First-principles data

[SevenNet-l3i5+D3(BJ) (machine-learned potential)] MgCd3Hg2S6 (#156), +0.8% uniaxial deformation along [11-20]: cell volume per atom = 25.1 Å^3/atom
[DFT (r2SCAN)] NaPb2NpO6 (#14): formation energy from the elements = -2.04 eV atom⁻¹